Calculated properties

* CoAuSn4 (P4/mmm): r2SCAN meta-GGA K 68.7 GPa
* Co3Cr3Te2O16 (Cm): r²SCAN+U K 132 GPa
* Hf₄PtGa (P4/mcc): r2SCAN meta-GGA K 140 GPa
* Ta₂Ru₃Rh₃ (Pmmm): r2SCAN meta-GGA K 291 GPa